DFT results

HSE06 predicts that the Ti–vacancy complex (TiSi–VC) in 4H-silicon carbide (P63mc) (remark: shallow levels aren't counted) has a highest stable q of 2 e and a q_min (most negative stable charge) of -2 e.
HSE06 gives Mg on Hf's site next to Sr on Hf's site in HfO2 (Pca21) (remark: the host may rearrange around Mg_Hf–Sr_Hf(0); shallow levels aren't counted) a highest stable q of 0 e.